DFT results

* tetragonal RbGaO2 (space group I-42d, No. 122): r2SCAN shifted to the HSE06 gap no(589 nm) 1.74, RI at 589 nm (along c) 1.72
* L12 Pt3Sn (space group Pm-3m): PBEsol (remark: without LO-TO splitting) top zone-centre optical mode 176 cm^-1
* tetragonal HfTaN (space group P4/nmm, No. 129): r²SCAN average net Bader charge per Hf atom 1.90 e, average net Bader charge per Ta atom 0.06 e, average net Bader charge per N atom -1.95 e
* tetragonal Hg4SSeTe2 (space group I-4, No. 82), +1.6% (100) biaxial strain: r²SCAN unit cell dimension c 12.82 Å, mass per unit volume 7.636 g/cc, ⟨dNN⟩ 2.674 Å, smallest first-neighbour distance of mercury 2.600 Å, distance from Hg to its farthest first-shell neighbor 2.850 Å, relative change in the (100) interplanar spacing -2.370 %